Compound, Symmetry, Method, Result
SrNiCuSi, P3̄m1, DFT (r2SCAN), volume of the unit cell (Z = 2) 151.0 Å³; volume per atom 18.87 Å³
Fe2PdB2, P4/mbm, DFT (LDA), volume of the unit cell (10 atoms) 90.18 Å³
Zn₂Sn₂SSe₂Te, Pmm2, hybrid DFT (HSE06), volume of the unit cell (8 atoms) 188.6 Å³
MgRuGa, I4mm, hybrid DFT (HSE06), volume of the unit cell 92.02 Å³; number of formula units Z 2
HfSiO₄, P2, SevenNet-l3i5+D3(BJ) (machine-learned potential), volume of the unit cell (18 atoms) 274.6 Å³
MoS, Pm, r²SCAN+rVV10, volume of the unit cell 1380 Å³; number of atoms in the cell 80
TiCo₂, P6₃/mmc, PET-OMat-S (machine-learned potential), volume of the unit cell 146.7 Å³; number of formula units Z 4
TiCu₂Al, P6₃/mmc, DFT (r2SCAN), volume of the unit cell (Z = 2) 110.8 Å³
Ge₄RuP₄, P1, hybrid DFT (HSE06), volume of the unit cell 161.6 Å³; number of atoms in the cell 9
CuP₄S₃Br, P1̄, r²SCAN+rVV10, volume of the unit cell 842.0 Å³; number of formula units Z 4
V₃W₂Os₃, R3̄m, DFT (r2SCAN), "volume of the unit cell (hexagonal axes, Z = 3) 341.8 Å³"
TiNbIn₂, P4/mmm, DFT (r2SCAN), volume of the unit cell (4 atoms) 76.39 Å³
zinc-blende GaAs, F4̄3m, PBE+D3(BJ), volume of the unit cell (8 atoms) 185.4 Å³; volume per atom 23.17 Å³
C17H15N5O2, P1, r²SCAN+rVV10, volume of the unit cell (Z = 1) 353.7 Å³
Y₂CuO₄, I4/mmm, PET-OMat-S (machine-learned potential), volume of the unit cell (Z = 2) 175.8 Å³
SnSiN₂O, Cc, DFT-PBEsol, volume of the unit cell 297.9 Å³; number of formula units Z 4
YSc₃Ga₃N₇, R3m, DFT-PBEsol, volume of the unit cell (hexagonal axes) 456.4 Å³; number of formula units Z 3
SrAg2Pt, Cmcm, DFT-PBEsol, volume of the unit cell 341.9 Å³; number of formula units Z 4
SrZrN₂, R3̄m, DFT (r2SCAN), "volume of the unit cell (hexagonal axes, 12 atoms) 175.0 Å³; volume per atom 14.58 Å³"
Rh₂Pd₂SbAs, P4mm, hybrid DFT (HSE06), volume of the unit cell 98.19 Å³; number of formula units Z 1
YV₂Ge₂, I4/mmm, DFT (r2SCAN), volume of the unit cell 175.8 Å³; number of formula units Z 2; volume per atom 17.58 Å³
spinel ZnGa2O4, Fd-3m, DFT-PBEsol, volume of the unit cell (56 atoms) 582.6 Å³
Zn₂PdIrS₅, P2₁, r²SCAN+rVV10, volume of the unit cell (Z = 4) 648.0 Å³
Bi₂O₂Te, I4/mmm, DFT-PBEsol, volume of the unit cell (10 atoms) 198.8 Å³
2H-BaCoO3, P63/mmc, r²SCAN+rVV10, volume of the unit cell (Z = 2) 128.3 Å³
NiNbO₃, R3̄c, DFT (r2SCAN), "volume of the unit cell (hexagonal axes, 30 atoms) 332.9 Å³"
CeIrSi, P2₁3, DFT (r2SCAN), volume of the unit cell 255.2 Å³; number of atoms in the cell 12; volume per atom 21.27 Å³
Na₃Ru₄P₄, I4/mmm, DFT (r2SCAN), volume of the unit cell 363.0 Å³; number of atoms in the cell 22; volume per atom 16.50 Å³
KYS₂, R3̄m, DFT (r2SCAN), volume of the unit cell (hexagonal axes) 310.7 Å³; number of atoms in the cell 12
TiSiN₂O, P2₁, LDA+U, volume of the unit cell 138.4 Å³; number of formula units Z 2; volume per atom 13.84 Å³
LiCrF₄, P2/c, r²SCAN+U, volume of the unit cell 125.3 Å³; number of atoms in the cell 12
CaMn₂O₅, C2/m, r²SCAN+U, volume of the unit cell 171.8 Å³; number of atoms in the cell 16